DFT results

- Ac₅RuS₄ in P6₃/mmc, (101̄3) facet: DFT (r2SCAN) r2SCAN-calculated energy of nondissociative adsorption of N₂ -2.72 eV